SrB2O4 (space group No. 60) by r2SCAN → highest mode slope 7.7 cm-1/GPa, highest mode Gruneisen parameter 0.30, least Gruneisen parameter of modes from 50 cm-1 -1.2, bulk modulus 61 GPa
Sr5PdAg2 (space group No. 55) by r2SCAN → formation energy -0.30 eV/atom
SiC2N4(100)/zirconium germanate (001) by r²SCAN+rVV10 → work of separation 1.13 J/m², shortest distance across 1.68 Å, interface dipole 1.13 eV
TiGe2SiO8 (space group No. 65) by r2SCAN → calculated smallest direct gap 2.270 eV